Zr2Co2Li [Immm], -1% uniaxial strain along [010]
functional: DFT-r2SCAN
lattice parameter a: 4.100 Å
b-axis length: 5.212 Å
cell length c: 7.268 Å
crystallographic density Dx: 6.569 g/cc
mean nearest-neighbor separation: 2.427 Å
distance from zirconium to the closest atom in its first coordination shell: 2.561 Å